| Formula | Symmetry | Functional | Result |
|---|---|---|---|
| Heusler ScNi2Sn | Fm-3m | DFT (r2SCAN) | calculated band gap with SOC 0.00 eV |
| Ag15AuGa8B8O32 | I-4 | r2SCANh | calculated band gap with SOC 1.19 eV; volumetric mass density 6.89 g/cm^3; energy relative to the most stable decomposition products 92 meV/atom |